Computed values

Formula; Space group; Functional; Remark; Result
K2TbScTe4; P2/m; r²SCAN+rVV10 shifted to the HSE06 gap; 4f levels left out; "theoretical absorption threshold measured from the band-gap energy 0.62 eV; direct absorption onset at α = 10 μm⁻¹ 2.52 eV; direct optical absorption coefficient α at λ = 589 nm 0.32 per μm; ideal solar cell efficiency for a 0.5 μm thick absorber with direct absorption only 13.7 %"
Sr3USc2P6; C2/m; r²SCAN shifted to the HSE06 gap; -; "theoretical absorption threshold measured from the band-gap energy 0.10 eV; direct absorption onset at α = 10 μm⁻¹ 1.76 eV; direct optical absorption coefficient α at λ = 589 nm 29 per μm; ideal solar cell efficiency for a 0.5 μm thick absorber with direct absorption only 29.7 %"
Ba2BiCoO6; I4/mmm, No. 139; r²SCAN+U shifted to the HSE06 gap; -; "theoretical absorption threshold measured from the band-gap energy 0.20 eV; direct absorption onset at α = 10 μm⁻¹ 2.36 eV; direct optical absorption coefficient α at λ = 589 nm 6.1 per μm; ideal solar cell efficiency for a 0.5 μm thick absorber with direct absorption only 24.8 %"
KPb2InBr6; R3; r²SCAN shifted to the HSE06 gap + spin-orbit coupling; -; "theoretical absorption threshold measured from the band-gap energy 0.09 eV; direct absorption onset at α = 10 μm⁻¹ 3.07 eV; direct optical absorption coefficient α at λ = 589 nm 0.00 per μm; ideal solar cell efficiency for a 0.5 μm thick absorber with direct absorption only 15.4 %"
CsKIrF6; P312, No. 149; r²SCAN shifted to the HSE06 gap; -; "theoretical absorption threshold measured from the band-gap energy 3.10 eV; direct absorption onset at α = 10 μm⁻¹ 5.91 eV; direct optical absorption coefficient α at λ = 589 nm 0.00 per μm; ideal solar cell efficiency for a 0.5 μm thick absorber with direct absorption only 1.4 %"
ordered Mg0.6Hg0.4Se; I-4m2, No. 119; r²SCAN+rVV10 shifted to the HSE06 gap; -; "theoretical absorption threshold measured from the band-gap energy 0.03 eV; direct absorption onset at α = 10 μm⁻¹ 2.37 eV; direct optical absorption coefficient α at λ = 589 nm 8.1 per μm; ideal solar cell efficiency for a 0.5 μm thick absorber with direct absorption only 31.2 %"
Li4ZnMnO6; C2, No. 5; r²SCAN+U shifted to the HSE06 gap; -; "theoretical absorption threshold measured from the band-gap energy 0.24 eV; direct absorption onset at α = 10 μm⁻¹ 1.39 eV; direct optical absorption coefficient α at λ = 589 nm 65 per μm; ideal solar cell efficiency for a 0.5 μm thick absorber with direct absorption only 25.8 %"
zinc tungsten oxide; P21/c, No. 14; r²SCAN shifted to the HSE06 gap; -; "theoretical absorption threshold measured from the band-gap energy 0.80 eV; direct absorption onset at α = 10 μm⁻¹ 3.78 eV; direct optical absorption coefficient α at λ = 589 nm 0.038 per μm; ideal solar cell efficiency for a 0.5 μm thick absorber with direct absorption only 6.5 %"
YAg2InS4; Imma, No. 74; r²SCAN shifted to the HSE06 gap; -; "theoretical absorption threshold measured from the band-gap energy 0.41 eV; direct absorption onset at α = 10 μm⁻¹ 2.93 eV; direct optical absorption coefficient α at λ = 589 nm 5.8 per μm; ideal solar cell efficiency for a 0.5 μm thick absorber with direct absorption only 23.9 %"
Cs3Au2Br11; P21/c, No. 14; r²SCAN+rVV10 shifted to the HSE06 gap; -; "theoretical absorption threshold measured from the band-gap energy 0.12 eV; direct absorption onset at α = 10 μm⁻¹ 2.69 eV; direct optical absorption coefficient α at λ = 589 nm 0.00 per μm; ideal solar cell efficiency for a 0.5 μm thick absorber with direct absorption only 15.7 %"
K2U2VSe6; C2/m, No. 12; r²SCAN+rVV10 shifted to the HSE06 gap; -; "theoretical absorption threshold measured from the band-gap energy 0.14 eV; direct absorption onset at α = 10 μm⁻¹ 1.85 eV; ideal solar cell efficiency for a 0.5 μm thick absorber with direct absorption only 23.8 %"
Na2AgAs; Cmcm; r²SCAN shifted to the HSE06 gap; -; "theoretical absorption threshold measured from the band-gap energy 0.30 eV; direct absorption onset at α = 10 μm⁻¹ 1.70 eV; direct optical absorption coefficient α at λ = 589 nm 25 per μm; ideal solar cell efficiency for a 0.5 μm thick absorber with direct absorption only 27.4 %"